First-principles data

LDA run on intermetallic Sc₂In [P6₃/mmc] (remark: doubtful) finished: density of electronic states g(E) within roughly 0.4 eV on either side of the Fermi level = 1.156 states/eV per atom
GFN1-xTB (tight binding) run on GeSi₁₄C [P3m1] finished: density of electronic states g(E) within roughly 0.4 eV on either side of the Fermi level = 0.092 states/eV per atom
AM05 run on PbSiCSn [Cm], at 0.5 GPa finished: density of electronic states g(E) within roughly 0.4 eV on either side of the Fermi level = 0.326 states/eV per atom